DFT results

* triclinic Br8 Cr1 Cs1 Sn2 (space group P-1): r2SCAN+U+rVV10 total magnetic moment 0.00 μB per formula unit
* CsHoZnTe3 (space group Cmcm): DFT (r2SCAN) (remark: 4f moments left out) total magnetic moment 0.00 μB per formula unit